First-principles data

Mo$_2$MgO$_4$ [Fd$\bar{3}$m], start: r²SCAN+U | spin-polarised G₀W₀@r²SCAN+U (with PBEsol+U's spin-orbit coupling added) | bandgap from single-shot GW on top of r²SCAN+U with SOC: 3.29 eV | conduction-band-edge exchange splitting ΔE$_{ex}$ (G₀W₀/r²SCAN+U, with SOC): 0.00 eV | onset of empty d states above the conduction band bottom in r2SCAN+U-based G0W0 with spin-orbit interaction: 0.00 eV